Calculated properties

We ran r2SCAN+U on Ca2NiTa2O8 (C2/c, No. 15) and found that its onset of opposite-spin states below the top of the valence band is 0.25 eV and its opposite-spin conduction band edge above the CBM is 0.57 eV.
We ran r2SCAN+U+rVV10 on CsMgVCl6 (C2) and found that its onset of opposite-spin states below the top of the valence band is 1.01 eV and its opposite-spin conduction band edge above the CBM is 1.21 eV.
When Li2CeLuF8 (I-4, No. 82) is calculated with r2SCAN+U, the onset of opposite-spin states below the top of the valence band is 3.97 eV and the opposite-spin conduction band edge above the CBM is 0.87 eV.
We ran r2SCAN+U on SrZnCoF6 (P-31c) and found that its onset of opposite-spin states below the top of the valence band is 0.83 eV and its opposite-spin conduction band edge above the CBM is 0.19 eV.
We ran DFT-r2SCAN on Eu2MgH6 (P-3m1, No. 164) and found that its onset of opposite-spin states below the top of the valence band is 2.51 eV and its opposite-spin conduction band edge above the CBM is 0.35 eV.
When GdNpO4 (P4/mmm) is calculated with r2SCAN+U, the onset of opposite-spin states below the top of the valence band is 0.78 eV and the opposite-spin conduction band edge above the CBM is 0.96 eV.
We ran r2SCAN+U on PuBrCl2 (Cc) and found that its onset of opposite-spin states below the top of the valence band is 1.36 eV and its opposite-spin conduction band edge above the CBM is 1.70 eV.
When CoZr2S4 (Cm, No. 8) is calculated with DFT-r2SCAN, the onset of opposite-spin states below the top of the valence band is 0.20 eV and the opposite-spin conduction band edge above the CBM is 0.13 eV.
We ran r2SCAN+U on elpasolite Cs2NaPuCl6 and found that its onset of opposite-spin states below the top of the valence band is 1.86 eV and its opposite-spin conduction band edge above the CBM is 1.68 eV.
We ran r2SCAN+rVV10 on C16H14Ag2CuN6 (C2/c, No. 15) and found that its onset of opposite-spin states below the top of the valence band is 0.01 eV and its opposite-spin conduction band edge above the CBM is 1.63 eV.
When CsEuBr3 (Pnma) is calculated with r2SCAN+rVV10, the onset of opposite-spin states below the top of the valence band is 3.86 eV and the opposite-spin conduction band edge above the CBM is 0.17 eV.
When Li5Ni3Ti2O10 (P-1) is calculated with r2SCAN+U, the onset of opposite-spin states below the top of the valence band is 0.63 eV and the opposite-spin conduction band edge above the CBM is 1.87 eV.
We ran DFT-r2SCAN on Eu(OH)3 (P63/m) and found that its onset of opposite-spin states below the top of the valence band is 0.21 eV and its opposite-spin conduction band edge above the CBM is 3.73 eV.
We ran r2SCAN+U on RbSrMoF6 (Imma, No. 74) and found that its onset of opposite-spin states below the top of the valence band is 2.54 eV and its opposite-spin conduction band edge above the CBM is 0.17 eV.
We ran r2SCAN+U on Sr2Mn(CO3)F5 (P21/c) and found that its onset of opposite-spin states below the top of the valence band is 0.83 eV and its opposite-spin conduction band edge above the CBM is 2.13 eV.
When CeBr3 (P63/m, No. 176) is calculated with r2SCAN+U, the onset of opposite-spin states below the top of the valence band is 0.59 eV and the opposite-spin conduction band edge above the CBM is 0.89 eV.